{"compound": "TiIrZn2", "space_group": "Pmmn", "system": "neutral vacancy on the zinc sublattice", "method": "DFT (r2SCAN)", "vacancy-induced Δμ_tot [μ_B]": 0.00}
{"compound": "BiAlCrO6", "space_group": "P4_2nm", "system": "at 600 K", "method": "DFT (r2SCAN)", "intragranular κ_lat along the a axis (grain size 100 nm) [W/m-K]": 3.6, "intragranular κ_lat along the b axis (grain size 100 nm) [W/m-K]": 3.6, "lattice thermal conductivity along the c axis within a single 100 nm grain [W/m-K]": 3.3}
{"compound": "SiTeS", "space_group": "P2_1/c", "method": "r²SCAN+rVV10", "elastic constant C44 [GPa]": 9.8, "elastic constant C55 [GPa]": 13.5, "elastic constant C66 [GPa]": 6.4, "elastic constant C15 [GPa]": 2.7, "elastic constant C25 [GPa]": -5.0, "elastic constant C35 [GPa]": -7.4}
{"compound": "kyanite (Al2SiO5)", "system": "oxygen self-interstitial", "method": "r²SCAN with HSE06 band edges", "number of unpaired electrons per defect of charge +2": 0.00, "number of unpaired electrons per defect of charge +1": 1, "number of unpaired electrons per defect of charge 0": 0.00, "number of unpaired electrons per defect of charge -2": 0.00}
{"compound": "(110) zinc indium telluride surface", "space_group": "I-4", "method": "r²SCAN+rVV10", "remark": "may be polar", "surface energy σ [J/m^2]": 0.54}
{"compound": "MgBeSi2P4", "space_group": "I-4", "system": "silicon antisite on the beryllium site", "method": "r²SCAN with HSE06 band edges", "remark": "further charges may be stable", "transition level ε(+2/+1) measured from the VBM [eV]": 1.37, "transition level ε(+2/+1) measured down from the CBM [eV]": 0.61, "transition level ε(+1/0) measured from the VBM [eV]": 1.84, "transition level ε(+1/0) measured down from the CBM [eV]": 0.14}
{"compound": "Zr2Cr2Si2C", "space_group": "C2/m", "method": "DFT (r2SCAN)", "elastic constant C11 [GPa]": 285, "elastic constant C12 [GPa]": 106, "elastic constant C13 [GPa]": 76.6, "elastic constant C22 [GPa]": 233, "elastic constant C23 [GPa]": 125, "elastic constant C33 [GPa]": 281}
{"compound": "ZnSTe (Te fraction 0.875)/Hg0.4375Cd0.4375Mg0.125S0.6875Se0.3125 heterostructure (substrate: InP(001))", "method": "HSE06 with spin–orbit coupling", "conduction band discontinuity ΔE_c (positive if higher in Hg0.4375Cd0.4375Mg0.125S0.6875Se0.3125) [eV]": -1.67, "valence band discontinuity ΔE_v (positive if higher in ZnS0.125Te0.875) [eV]": 0.943, "computed band gap E_g of ZnS0.125Te0.875 [eV]": 1.95, "computed band gap E_g of Hg0.4375Cd0.4375Mg0.125S0.6875Se0.3125 [eV]": 1.23}
{"compound": "TiNb2Mo4Al", "space_group": "R-3m", "system": "neutral Al-on-Mo antisite (14-fold site), 32-atom cell, from the pure elements", "method": "DFT (LDA)", "remark": "doubtful: it includes the strain energy of another functional's geometry", "defect formation enthalpy ΔH_f [eV]": -0.48}
{"compound": "strontium pyroantimonate", "space_group": "Imma", "system": "at 300 K", "method": "DFT (r2SCAN)", "median free path ℓ of the phonons that carry heat [nm]": 36, "median v_g of heat-carrying phonons [km s⁻¹]": 3.3, "τ_median of heat-conducting phonons [ps]": 9.6}
{"compound": "Ag3Sn2Si3P6", "space_group": "I-43m", "method": "r²SCAN+rVV10", "elastic shear modulus [GPa]": 40, "modulus of elasticity in tension [GPa]": 103}
{"compound": "AgIn5S8", "space_group": "P-42m", "method": "r²SCAN+rVV10", "ΔH_f [eV/atom]": -0.67}
{"compound": "uranium tetrafluoride oxide", "space_group": "R3m", "method": "DFT (r2SCAN)", "⟨V_Bader⟩(U) [Å^3]": 14.1, "⟨V_Bader⟩(O) [Å^3]": 18.2, "⟨V_Bader⟩(F) [Å^3]": 15.8}
{"compound": "BaVOF4", "space_group": "Fdd2", "system": "at 300 K", "method": "r²SCAN+U", "frequency ω at which the normalized cumulative κ_L of 100 nm grains reaches 50% [cm-1]": 44, "frequency ω at which the normalized cumulative κ_L of 100 nm grains reaches 90% [cm-1]": 184}
{"compound": "TlGeBrF2", "space_group": "P21/m", "method": "r²SCAN+rVV10 shifted to the HSE06 gap", "direct optical absorption onset E_onset at 1 μm⁻¹ [eV]": 4.21, "computed absorption onset relative to the band gap [eV]": 0.37, "direct optical absorption onset E_onset at 10 μm⁻¹ [eV]": 4.31, "optical absorption coefficient for vertical transitions at a wavelength of 589 nm [per μm]": 0.00, "ideal solar conversion efficiency of a 0.5 micron thick PV cell without phonon-assisted absorption [%]": 0.0}
{"compound": "Ti3V2Zn", "space_group": "P4/mmm", "method": "DFT (r2SCAN)", "d ln μ/d ln V of the magnetic moment μ": 1.10, "bulk modulus under hydrostatic loading [GPa]": 121}
{"compound": "hexagonal lanthanum sesquioxide", "system": "pair made of a silicon substitutional on lanthanum and a nitrogen substitutional on oxygen", "method": "DFT (r2SCAN)", "metastable transition level ε(+4/+3) measured from the VBM [eV]": 0.68, "metastable transition level ε(+2/+1) measured from the VBM [eV]": 1.56, "metastable transition level ε(+1/0) measured from the VBM [eV]": 1.08, "metastable transition level ε(0/-1) measured from the VBM [eV]": 3.99, "metastable transition level ε(-1/-2) measured from the VBM [eV]": 4.12}
{"compound": "CeCr2B6", "space_group": "Immm", "method": "DFT (r2SCAN)", "elastic constant C11 [GPa]": 486, "elastic constant C12 [GPa]": 125, "elastic constant C13 [GPa]": 97.6, "elastic constant C22 [GPa]": 454, "elastic constant C23 [GPa]": 154, "elastic constant C33 [GPa]": 549}
{"compound": "Cs2SeBr4Cl2", "space_group": "I4/mmm", "method": "r²SCAN+rVV10 shifted to the HSE06 gap", "long-wavelength refractive index": 2.22, "ion-clamped dielectric constant": 4.92, "589 nm refractive index": 2.44, "Δn(λ → ∞)": 0.198, "589 nm birefringence": 0.334, "direct optical absorption onset E_onset at 1 μm⁻¹ [eV]": 2.92}
{"compound": "HgW2Se4", "space_group": "P-3m1", "method": "r²SCAN+rVV10", "ΔH_f [eV/atom]": -0.51}
{"compound": "Y2Co2Pd", "space_group": "I4/mmm", "system": "double counting: fixed, bands: r2scan, kelvin: 600", "method": "r²SCAN+DMFT at 600 K with a fixed double counting, paramagnetic", "paramagnetic DMFT band gap [eV]": 0.0, "largest long-lived local moment along one axis in paramagnetic DMFT [μ_B]": 0.68, "maximum DMFT instantaneous local moment √⟨m_z²⟩ [μ_B]": 1.50}
{"compound": "Ag3RuCl8", "space_group": "R-3m", "method": "r²SCAN+rVV10", "average volume per atom [Å^3/atom]": 23.5}
{"compound": "MnRu5Ir6", "space_group": "Cmmm", "method": "DFT (r2SCAN)", "first-neighbor distance r(Ru–Ru) [angstrom]": 2.62, "nearest-neighbour Ru–Ir distance [angstrom]": 2.66, "nearest-neighbour Mn–Ir distance [angstrom]": 2.70}
{"compound": "PtSe4", "space_group": "P2_1/c", "system": "conduction-band electrons", "method": "HSE06 with spin–orbit coupling", "absolute Seebeck coefficient S(T = 600 K) at doping level N = 1e+18 cm⁻³ [uV/K]": -14, "absolute Seebeck coefficient S(T = 600 K) at doping level N = 1e+19 cm⁻³ [uV/K]": -18, "absolute Seebeck coefficient S(T = 600 K) at doping level N = 1e+20 cm⁻³ [uV/K]": -47, "absolute Seebeck coefficient S(T = 600 K) at doping level N = 1e+21 cm⁻³ [uV/K]": -69}